## RbAgF2 (space group R-3m)
LDA results
unit-cell volume (hexagonal axes): 264.9 Å³
number of atoms in the cell: 12
volume per atom: 22.08 Å³

## orthorhombic Nb₅VMoMn (space group Amm2, no. 38)
PBEsol results
conventional cell volume: 252.4 Å³
number of atoms in the cell: 16

## monoclinic PtAgF₄ (space group C2/m, no. 12)
SevenNet-0 (machine-learned potential) results
unit-cell volume (12 atoms): 200.5 Å³

## Nb2MoIn9 (space group Fmmm)
r²SCAN results
unit-cell volume: 987.0 Å³
number of formula units Z: 4

## rhombohedral AgZnAl₂ (space group R3m, no. 160)
r²SCAN results
cell volume V (hexagonal axes): 190.1 Å³
number of atoms in the cell: 12

## hexagonal PdCo₂ (space group P6₃/mmc, no. 194)
MEAM (force field) results
unit cell volume (Z = 2): 77.82 Å³

## rock-salt indium phosphide (space group Fm-3m, no. 225)
PBE results
volume of the unit cell: 170.0 Å³
number of formula units Z: 4
volume per atom: 21.25 Å³

## cubic UGe₃ (space group Pm-3m, no. 221)
HSE06 results
unit cell volume (4 atoms): 71.99 Å³

## tetragonal HgTlCl (space group P4/nmm, no. 129)
PBEsol results
volume of the unit cell: 168.7 Å³
number of formula units Z: 2

## Na2TiF6 (space group P-31m)
PBEsol results
conventional cell volume (9 atoms): 117.0 Å³
volume per atom: 13.00 Å³

## cubic VRhSn (space group F-43m, no. 216)
r²SCAN results
unit cell volume: 217.6 Å³
number of formula units Z: 4
volume per atom: 18.13 Å³

## Ti8N7 (space group Fm-3m)
r²SCAN results
unit-cell volume (60 atoms): 604.2 Å³
volume per atom: 10.07 Å³

## rhombohedral La₂LuAlO₆ (space group R3, no. 146)
r²SCAN results
volume of the conventional unit cell (hexagonal axes): 416.4 Å³
number of atoms in the cell: 30

## orthorhombic CsZn₂GaSe₄ (space group I222, no. 23)
r²SCAN results
volume of the conventional unit cell (Z = 2): 500.0 Å³

## orthorhombic La₂Pd₈Si₃As₂ (space group Cmce, no. 64)
r²SCAN results
conventional cell volume: 1087 Å³
number of formula units Z: 4
volume per atom: 18.11 Å³

## tetragonal Cs₂RhCl₄F₂ (space group I4/mmm, no. 139)
r2SCAN+rVV10 results
unit cell volume (18 atoms): 479.3 Å³

## tetragonal HfRu₂In (space group P4/mmm, no. 123)
PBEsol results
volume of the conventional unit cell (Z = 1): 64.80 Å³

## cubic PtAu₄ (space group Im-3m, no. 229)
SevenNet-0 (machine-learned potential) results
volume of the unit cell (Z = 2): 231.9 Å³

## Hf4Fe5Co2Ni (space group P2)
r²SCAN results
conventional cell volume (Z = 1): 170.3 Å³

## monoclinic NaMgHCl₂ (space group P2/m, no. 10)
SevenNet-0+D3(BJ) (machine-learned potential) results
cell volume: 87.06 Å³
number of formula units Z: 1

## rock-salt zirconium nitride (space group Fm-3m, no. 225)
PBEsol+SOC results
volume of the unit cell: 94.49 Å³
number of atoms in the cell: 8

## In4Al3As2Sb5 (space group R3m)
CAM-B3LYP results
unit cell volume (hexagonal axes, 42 atoms): 1280 Å³

## ZrTaN3 (space group Pnma)
PET-OMAD-S (machine-learned potential) results
volume of the unit cell (Z = 4): 210.2 Å³

## hexagonal SrAs (space group P-62m, no. 189)
PBEsol results
cell volume: 360.0 Å³
number of formula units Z: 6
volume per atom: 30.00 Å³